DFT results

Calculations on YSc2RhGa3Ge2 (space group Amm2, no. 38) with r2SCAN (remark: metallic, and in good metals electrons carry most of the heat) yield a bulk/shear modulus ratio of 1.52, a longitudinal sound velocity of 5.52 km s⁻¹, a transverse speed of sound of 3.27 km s⁻¹, an average speed of sound of 3.62 km s⁻¹, a Debye temperature of 412 K and a minimum lattice thermal conductivity κ_min of 0.98 W/(m K).